Calculated properties

Crystal  Symmetry  Case  Theory  Remark  Result  observed
SnF4  C2/c  -  mTASK  -  hole mass (harmonic mean over directions) 2.002 m_e  -
Zr3SiC  Cmcm  -  PET-OMat-S (machine-learned potential)  -  shear modulus (Hill average) 85.71 GPa; Young's modulus (Hill average) 215.6 GPa; Poisson's ratio (Hill average) 0.258; longitudinal speed of sound in a polycrystal 6.583 km/s; transverse speed of sound in a polycrystal 3.761 km/s; elastic Debye temperature 482.0 K  -
Ba6Se3I2  C2/m  -  r2SCAN+rVV10  -  field gradient Vzz (I) 0.78 ×10²¹ V/m²; field gradient's asymmetry (I) 0.03; quadrupole coupling size (I) 13.0 MHz; highest NQR line (I) 3.89 MHz  -
amorphous iron-gallium-boron (59 at.% Fe, 6 at.% Ga and 35 at.% B)  -  -  r²SCAN  a learned potential made the glass  harmonic heat capacity (100 K) 0.222 J/(g K); harmonic heat capacity (150 K) 0.333 J/(g K); harmonic heat capacity (200 K) 0.408 J/(g K); harmonic heat capacity (250 K) 0.459 J/(g K); harmonic heat capacity (300 K) 0.494 J/(g K); harmonic heat capacity (400 K) 0.536 J/(g K)  -
Pm-3m ScAl3(100) on F-43m BN(100), fit 2  -  -  r2SCAN+rVV10 with HSE06 band edges  this method failed a lab check: a barrier's change between two metals on one substrate  electron barrier 2.21 eV; hole barrier 3.58 eV  -
Y2Nb4Ga3C3  C2/c  -  r²SCAN  -  volume 15.9 Å³ per atom  -
ScHfRh2  P4/mmm  -  r²SCAN  -  quadrupole coupling size (Hf) 42.9 MHz; highest NQR line (Hf) 9.20 MHz; field gradient Vzz (Rh) -1.23 ×10²¹ V/m²; field gradient's asymmetry (Rh) 0.27  -
NaRuF5  C2/c  -  r²SCAN  -  field gradient Vzz (Na) -0.116 ×10²¹ V/m²; field gradient's asymmetry (Na) 0.54; quadrupole coupling size (Na) 0.292 MHz; highest NQR line (Na) 0.153 MHz; field gradient Vzz (Ru) -15.8 ×10²¹ V/m²; field gradient's asymmetry (Ru) 0.54  -
Li2SrCoO4  I-42m  -  HSE  -  sizes of the largest moments within atomic spheres (Co) 3.11 μB; sizes of the largest moments within atomic spheres (O) 0.36 μB  -
La2AgInSe5  Cmc21  -  r2SCAN + SOC  -  valence spin splitting 10 meV; valence spin splitting coefficient α 0.35 eV Å; conduction spin splitting 0.00 meV; conduction spin splitting coefficient α 0.15 eV Å  -
Y4TeSe2S  P2/m  -  r²SCAN  -  states at the Fermi level 0.34 per eV per atom  -
Ca3(PO4)2  R-3m  Mg-on-Ca substitution, Wyckoff site 3a, x = 0, y = 0, z = 0  r2SCAN with HSE06 band edges  -  emission width at 300 K (hole capture at charge -4) 0.77 eV  -
Sr3Be2O5  P21/c  holes  HSE06 + SOC  -  Seebeck coefficient at 600 K (doping 1e+18 per cm³) 754 μV/K; Seebeck coefficient at 600 K (doping 1e+19 per cm³) 556 μV/K; Seebeck coefficient at 600 K (doping 1e+20 per cm³) 359 μV/K; Seebeck coefficient at 600 K (doping 1e+21 per cm³) 175 μV/K  -
demicheleite-(Br) (BiSBr)  -  -  r2SCAN+rVV10  -  shear modulus 13.2 GPa; Young's modulus 33.9 GPa; Poisson ratio 0.28; density 6.50 g/cm³; hydrostatic bulk modulus 24.6 GPa; universal anisotropy index 0.93  density = 6.83 g/cm³ (298 K, X-ray)
Sc2Fe3Si  R-3m  -  r²SCAN  -  states at the Fermi level per eV per atom of its element (Sc 3d) 0.45; states at the Fermi level per eV per atom of its element (Fe 3d) 0.49; states at the Fermi level per eV per atom of its element (Si 3p) 0.15  -
Ca2ReC2  Pnma  -  r²SCAN  -  energy of formation -0.13 eV per atom  -
BaCaZnBi2  Cmc21  -  r2SCAN+rVV10 and r2SCAN  -  mean electronic permittivity 13.97  -
rhombohedral LaAlO3  R-3c  As diffusing interstitially, q=-1  HSE  r2SCAN's barrier changed by -0.35 eV from the smaller supercell to the larger, so it may not be converged in the cell's size  migration barrier (in all three dimensions) 0.92 eV  -
Ba3Lu2O6  Cmce  -  HSE  -  calculated least direct gap 3.87 eV; calculated band gap with spin-orbit coupling 3.87 eV  -
amorphous Si-Ge-Ca-O (cation ratio Si:Ge:Ca = 56:36:8)  -  -  r2SCAN+rVV10  a learned potential made the glass; this method failed its lab check; its conductivities tend to be low  Allen-Feldman thermal conductivity (600 K) 0.830 W/(m K)  -
Zr2RhPt3Si4  P-4m2  neutral missing Si atom (site 1 of 3), supercell of 40 atoms  PBEsol+DMFT  -  largest lasting moment of a d shell in the paramagnet 0.000 μB; largest instantaneous moment of a d shell 1.183 μB  -
Cs2ZrF6  P-3m1  Er-on-Zr substitution, defect formation energy minimized over growth conditions  r2SCAN with HSE06 band edges  further charges may be stable  formation energy with Fermi level in mid gap -0.74 eV  -
CaNb4O8  Cm  -  r²SCAN  -  root-mean-square Fermi velocity 2.38 10⁵ m/s; plasma frequency along a 1.84 eV; plasma frequency along b 1.13 eV; plasma frequency along c 1.88 eV  -
Pb3SSeTe  P3m1  -  MACE-MPA-0 (machine-learned potential)  -  lowest optical phonon at the zone centre (negative if imaginary) 30.05 cm⁻¹  -